First-principles data

Co3Ir3V2 [#47] was studied in DFT-r2SCAN (remark: metallic, and in good metals electrons carry most of the heat), where its bulk over shear modulus equals 1.52, its longitudinal sound speed equals 5.68 km/s, its transverse sound speed equals 3.37 km/s, its mean sound speed equals 3.73 km/s, its Debye temperature equals 478 K and its minimum lattice thermal conductivity equals 1.3 W/(m K).

The B 1s photoelectron line of cubic BP (reference: ZrB2, in space group 191) was studied in DFT-r2SCAN, where its binding energy from the valence band top equals 187.78 eV, its binding energy shift equals -0.12 eV, its initial state part of the shift equals -0.53 eV and its screening part of the shift equals 0.41 eV.